Simulation summary

formula	symmetry	theory	result
V<sub>2</sub>InCs<sub>3</sub>Cl<sub>9</sub>	C2/m, No. 12	r2SCAN+U+rVV10	unit cell volume 851.1 Å³; number of formula units Z 2; volume per atom 28.37 Å³
ordered Ga<sub>0.5</sub>Al<sub>0.5</sub>N	R3m, No. 160	r²SCAN	conventional cell volume (hexagonal axes, 12 atoms) 131.0 Å³
In<sub>3</sub>AlGe<sub>2</sub>S<sub>2</sub>	C2, No. 5	MACE-MPA-0 (machine-learned potential)	volume of the conventional unit cell 429.9 Å³; number of formula units Z 2; volume per atom 26.87 Å³
Co2Pd	P-3m1	EAM (force field)	unit cell volume 37.85 Å³; number of formula units Z 1
RbLi2PSe4	I-42m	PBEsol	volume of the unit cell 402.1 Å³; number of atoms in the cell 16; volume per atom 25.13 Å³
SnMgPb<sub>2</sub>S<sub>4</sub>	Pmm2, No. 25	r²SCAN	conventional cell volume 191.6 Å³; number of formula units Z 1
CdMgS<sub>2</sub>	P3m1, No. 156	r2SCAN+rVV10	unit cell volume 95.08 Å³; number of formula units Z 1
gallium monoarsenide (GaAs)	-	r²SCAN	cell volume 183.2 Å³; number of formula units Z 4
YCu	Cmcm	PBEsol	unit cell volume 166.0 Å³; number of atoms in the cell 8
caesium lead bromide (CsPbBr<sub>3</sub>)	Cmcm, No. 63	PBEsol	cell volume V 742.2 Å³; number of atoms in the cell 20
HfZn2Ga	F222	rMS-RPBEl	volume of the conventional unit cell 265.7 Å³; number of formula units Z 4
AlHgCdAgTe<sub>4</sub>	I-4, No. 82	HSE06	unit cell volume (Z = 2) 528.4 Å³
RhNiMgSc	F-43m, No. 216	r²SCAN	unit cell volume 242.7 Å³; number of formula units Z 4
Si16S31	P1	r2SCAN+rVV10	volume of the unit cell 1029 Å³; number of formula units Z 1
Zr<sub>2</sub>HfSTe<sub>5</sub>	Cm, No. 8	rev-vdW-DF2	unit-cell volume 523.2 Å³; number of formula units Z 2
AlIn<sub>2</sub>P<sub>3</sub>	I-4m2, No. 119	PBEsol	unit cell volume 282.6 Å³; number of atoms in the cell 12